Simulation summary

According to r²SCAN+U, GdNi2O4 (gadolinium nickel oxide) in C2/c has a cell volume V (28 atoms) of 311.6 Å³.
According to HSE06, rock-salt BaS in Fm-3m has a volume of the conventional unit cell (Z = 4) of 263.3 Å³ and a volume per atom of 32.91 Å³.
At the PBEsol level, Ni12B3P in Pm shows a cell volume of 152.2 Å³ and a number of atoms in the cell of 16.
According to rVV10, ZrPb2S5Se in P3m1 has a cell volume (Z = 1) of 224.6 Å³.
According to PBEsol, the Lu-Hf-Zn-Al compound Lu3HfZn2Al6 in R3m has a volume of the unit cell (hexagonal axes, Z = 3) of 646.3 Å³.
At the r²SCAN+U level, Rb2UI4Cl2 in C2/m shows a unit cell volume (18 atoms) of 743.2 Å³.
According to r²SCAN, BaCuZnSi2 (barium copper zinc silicide) in I-4m2 has a unit cell volume (10 atoms) of 195.4 Å³.
At the HSE06 level, RbSbO2F2 in P4/mbm shows a cell volume V (12 atoms) of 186.2 Å³.
According to PBEsol, Pb3Zr2N2S2 in P-3m1 has a volume of the conventional unit cell of 198.0 Å³ and a number of atoms in the cell of 9.
According to MACE-MPA-0 (machine-learned potential), ZrCoNi5Si6 (zirconium cobalt nickel silicide) in Cmm2 has a unit cell volume of 316.6 Å³ and a number of atoms in the cell of 26.
According to PET-OMAD-S+D3(BJ) (machine-learned potential), Y5Sc3Bi6As2 (yttrium scandium bismuth arsenide) in R-3m has a unit-cell volume (hexagonal axes, 48 atoms) of 1253 Å³ and a volume per atom of 26.09 Å³.
According to r²SCAN, KZn(SO4)F in C2/c has a unit cell volume (Z = 4) of 416.6 Å³ and a volume per atom of 13.02 Å³.
According to PBE, BaFe2PSb in I4mm has a unit cell volume (10 atoms) of 212.4 Å³.
At the r²SCAN level, the V-Ag compound V7Ag in I4/mmm shows a volume of the unit cell of 219.6 Å³ and a number of atoms in the cell of 16.
At the PBEsol level, the Cu-Li compound CuLi in Pm-3m shows a unit cell volume of 24.17 Å³ and a number of formula units Z of 1.
At the PET-OMat-S (machine-learned potential) level, TaWMo2 in Fm-3m shows a cell volume (Z = 4) of 261.8 Å³ and a volume per atom of 16.37 Å³.
According to PBE, ordered In0.4Al0.4Ga0.2N in C2 has a unit-cell volume (20 atoms) of 258.6 Å³ and a volume per atom of 12.93 Å³.
According to HSE06, Ga2Al3P2N3 in R3m has a unit cell volume (hexagonal axes) of 428.4 Å³, a number of atoms in the cell of 30 and a volume per atom of 14.28 Å³.
According to HSE06, Hf2ZrCo3Zn3In3 in Imm2 has a cell volume V of 383.2 Å³ and a number of formula units Z of 2.
At the PBEsol level, La2PtSi2Ge in Pmm2 shows a unit cell volume (6 atoms) of 130.3 Å³.
According to PBEsol, SrSnZr2O6 in R3 has a cell volume V (hexagonal axes, Z = 3) of 461.4 Å³ and a volume per atom of 15.38 Å³.
According to PBEsol, LiCdTeI in R3m has a conventional cell volume (hexagonal axes, 12 atoms) of 402.2 Å³.
According to HSE06, ordered In0.25Ga0.75P in Pm has a unit cell volume (8 atoms) of 173.3 Å³.
According to B3LYP, HgZn16Be15Se32 (mercury zinc beryllium selenide) in I-4 has a volume of the unit cell of 2691 Å³ and a number of formula units Z of 2.